Computed values

compound & symmetry & method & result \\
\hline
trigonal KFeMo$_{2}$O$_{8}$ & P$\bar{3}$m1 & r2SCAN+U & unit cell volume (12 atoms) 198.2 Å³ \\
δ-TaN & Fm-3m & DFT (PBE) & unit cell volume 86.46 Å³; number of formula units Z 4; volume per atom 10.81 Å³ \\
Na₅CuOTe₂ & P4mm & r2SCAN meta-GGA & unit cell volume 252.5 Å³; number of formula units Z 1; volume per atom 28.06 Å³ \\
tetragonal Pb$_{2}$TiMnO$_{6}$ & P4/mmm & RPBE & unit cell volume 124.4 Å³; number of atoms in the cell 10 \\
triclinic Cs$_{3}$IO(IO$_{3}$)$_{2}$ & P1 & r2SCAN+rVV10 & unit cell volume 292.8 Å³; number of atoms in the cell 13 \\
orthorhombic ZrAgAl & Imma & EAM (force field) & unit cell volume 223.3 Å³; number of formula units Z 4; volume per atom 18.61 Å³ \\
C14H10N4O4 & P-1 & rVV10 & unit cell volume 325.2 Å³; number of atoms in the cell 32; volume per atom 10.16 Å³ \\
trigonal LuCuMgAs$_{2}$ & P3m1 & DFT (PBEsol) & unit cell volume (5 atoms) 97.56 Å³ \\
tetragonal BaLaCuBO$_{5}$ & P4bm & r2SCAN meta-GGA & unit cell volume (Z = 2) 233.5 Å³ \\
orthorhombic Yb$_{8}$Si$_{11}$ & Imm2 & r2SCAN+rVV10 & unit cell volume (38 atoms) 764.9 Å³ \\
orthorhombic Y$_{6}$FeAs$_{2}$ & Pmc2$_{1}$ & r2SCAN meta-GGA & unit cell volume (18 atoms) 453.4 Å³ \\
NiLi2CuO4 & P2/m & r2SCAN meta-GGA & unit cell volume (8 atoms) 68.40 Å³ \\
tetragonal ZrSi$_{4}$C$_{5}$ & I$\bar{4}$ & DFT (PBEsol) & unit cell volume 227.7 Å³; number of atoms in the cell 20 \\
hexagonal HfN & P6$_{3}$/mmc & DFT (PBE) & unit cell volume (Z = 2) 48.96 Å³ \\
Pb2SnSe2Te & P-3m1 & r2SCAN meta-GGA & unit cell volume 182.6 Å³; number of atoms in the cell 6; volume per atom 30.43 Å³ \\
GeSb2Te4 & R3m & r2SCAN+rVV10 & unit cell volume (hexagonal axes, 21 atoms) 661.7 Å³ \\
orthorhombic Hf$_{6}$TiMoC$_{6}$N$_{2}$ & Imm2 & r2SCAN meta-GGA & unit cell volume (32 atoms) 373.6 Å³ \\
CsNaAuBi & Ama2 & DFT-LDA & unit cell volume (Z = 4) 559.1 Å³ \\
hexagonal LaPdIn & P$\bar{6}$2m & r2SCAN meta-GGA & unit cell volume 217.9 Å³; number of atoms in the cell 9; volume per atom 24.21 Å³ \\
HfFe31Pd32 & I4/mmm & r2SCAN meta-GGA & unit cell volume 1769 Å³; number of atoms in the cell 128; volume per atom 13.82 Å³ \\
rhombohedral TiWCB & R3m & PET-MAD-S 1.6 (machine-learned potential) & unit cell volume (hexagonal axes, Z = 3) 128.1 Å³ \\
layered perovskite Sr$_{2}$RuO$_{4}$ & I4/mmm & PBE0 & unit cell volume (14 atoms) 190.7 Å³ \\
Cd2HgZnS4 & Pm & SevenNet-l3i5+D3(BJ) (machine-learned potential) & unit cell volume (8 atoms) 191.3 Å³ \\
PrCoSi & P4/nmm & r2SCAN meta-GGA & unit cell volume 116.9 Å³; number of atoms in the cell 6 \\